r²SCAN+rVV10 gives monoclinic PuTl2SbTe4 (P2/m, monoclinic) an electron DOS mass m_de of 2.7 m_0, an effective density of states in the conduction band at 300 K of 1.1e+20 per cm³, an energy separation to the next conduction band of the same spin of 0.07 eV, an exchange splitting between the conduction band minima of the two spin channels of 0.12 eV, an effective mass of holes of 0.34 m_0 and a valence-band density-of-states effective mass of 0.21 m_0.